Calculated properties

HSE predicts that a 2D slab of chromium(III) oxychloride (+1% uniaxial strain in its plane, at right angles to a shortest lattice vector, other dimensions held) has a largest local spin magnetic moment μ_spin of 2.913 μ_B.
HSE gives Ga_Al–Be_Al in 2H-aluminum nitride a (0/-) level relative to the valence band maximum of 1.00 eV and a (0/-) level's depth below the conduction band minimum of 4.60 eV.
r²SCAN gives Cr₅WV₄ in P4/mmm, No. 123 a heat of formation of 0.04 eV atom⁻¹.
r2SCAN+rVV10 gives non-crystalline In₀.₀₅Ge₀.₀₉As₀.₀₅Se₀.₈₁ (remark: a learned potential made the glass) a mass per unit volume of 4.40 g/cm^3.
r²SCAN predicts that Al₉Ru₂Sr in P6/mmm, No. 191 has an intraband plasma frequency of 3.74 eV, a vF,rms of 5.52 ×10⁵ m/s, a figure of merit ρ0λ of 21.5 ×10⁻¹⁶ Ω m², a minimum plasma energy ħω_p of 3.30 eV, a maximum plasma energy ħω_p of 4.48 eV and a ρ0λ along the best axis of 15.2 ×10⁻¹⁶ Ω m².
r²SCAN predicts that Mn₂EuP₂ in P3̄m1, No. 164 has a σ_abs/V for a small spherical nanoparticle in water at λ = 400–700 nm of 11 μm²/μm³ and a σ_abs/V for a small spherical nanoparticle in water at λ = 700–1350 nm of 4.6 μm²/μm³.
r²SCAN gives Bi₂NaRbO₄ in C2, No. 5 an electron effective mass along [010] of 0.54 m0, an electron effective mass along a direction 8° from [101̄] of 0.56 m0 and an electron effective mass along a direction 11° from [101] of 1.1 m0.
HSE12s+SOC gives a film with its surfaces parallel to the (100) planes of Sn₂ZnPdSr (about 9 Å thick (on the ordered crystal's own axes), with Au for the outermost Pd) a DOS within ~0.2 eV of EF of 0.411 states/eV per atom.
r²SCAN predicts that neutral V_Te (site 1 of 2) in Pb₈S₃SeTe₄ in R3̄m, No. 166 (32-atom cell) has a calculated largest energy gap near the Fermi level of 0.315 eV and a calculated highest occupied to lowest unoccupied eigenvalue gap of 0.315 eV.
r²SCAN predicts that Pt₄MgCa₂Si₃ in P4̄m2, No. 115 (remark: metallic, and in good metals electrons carry most of the heat) has a Pugh's ratio B/G of 5.29, a longitudinal wave velocity of 4.16 km/s, a transverse acoustic velocity of 1.62 km/s, a mean sound velocity vm of 1.83 km/s, a Debye temperature (ΘD) of 208 K and a minimum phonon thermal conductivity of 0.60 W/m·K.
r²SCAN predicts that Pd₅MgTe(101) in P4/mmm, No. 123 (Pd-terminated, with Pd and Pd beneath) has a work function of 4.42 eV.
r²SCAN predicts that Sc₈C₃O in R3̄m, No. 166 has a (ρλ)_max (worst transport axis) of 73.1 ×10⁻¹⁶ Ω m².
r²SCAN predicts that Ti2W3N5 in Cm has a theoretical density of 12.07 g/cm^3, an atomisation energy per atom of 6.74 eV atom⁻¹ and a total density of states (TDOS) at EF of 0.25 per eV per atom.
r2SCAN+rVV10 predicts that Bi₃La₇N₂ in I4/mmm, No. 139 has a heat of formation of -1.21 eV atom⁻¹.
r2SCAN+D3(BJ)-ATM gives beryllium diphosphide(001) in P2₁/c, No. 14 (10.3 Å film) an E_vac − E_VBM of 5.37 eV.
r²SCAN gives Ni₂FeP in Pnma, No. 62 a D(EF) of 0.41 per eV per atom.
r²SCAN predicts that CaLaTi2O6 in Pmn21 has a net magnetization of 0.09 Bohr magnetons per atom.
r²SCAN gives InLiSi₂O₆ in C2/c, No. 15 a vibrational frequency with the highest IR intensity of 858 cm⁻¹, an integrated IR intensity (strongest peak) of 1301 km/mol, a total intensity of the IR-active modes of 7298 km/mol and a highest infrared-active longitudinal optical mode frequency of 1155 cm⁻¹.
r2SCAN+rVV10 gives non-crystalline Al₀.₇P₀.₃O₁.₈ (remark: a learned potential made the glass; this method failed its lab check; its conductivities tend to be low) an Allen-Feldman thermal conductivity at 300 K of 1.04 W/m·K and a 300 K thermal diffusivity of 0.483 mm²/s.
r²SCAN gives Mo₂WTa₃ in P4/mmm, No. 123 a number of electrons in occupied 5d states per Ta atom of 3.9, a mean energy of the filled tantalum 5d states measured from the Fermi level of -2.05 eV, a number of electrons in occupied 5d states per W atom of 5.0, a mean energy of the filled tungsten 5d states measured from the Fermi level of -2.05 eV, a number of electrons in occupied 4d states per Mo atom of 5.3 and a mean energy of the filled molybdenum 4d states measured from the Fermi level of -1.93 eV.
r²SCAN predicts that yttrium fluoroselenide in R3̄m, No. 166 has an E_hull of 35 meV per atom, an atomisation energy per atom of 5.69 eV atom⁻¹ and a theoretical density of 4.88 g/cm^3.
r²SCAN predicts that Y2Co7 in R-3m has an E_hull of 35 meV per atom, an atomisation energy per atom of 4.68 eV atom⁻¹ and a theoretical density of 7.57 g/cm^3.
r²SCAN gives Mn₅Sb in Cmmm, No. 65 a density of states at the Fermi level with spin-orbit coupling of 0.66 per eV per atom.
r2SCAN shifted to the HSE06 gap predicts that In₂NaSbO₆ in R3, No. 146 has a long-wavelength index of refraction of 1.90, an optical permittivity ε_opt of 3.61, a refractive index n (λ = 589 nm) of 1.94, a Δn (long-wavelength limit) of 0.026, a birefringence (λ = 589 nm) of 0.026 and an Abbe's number of 28.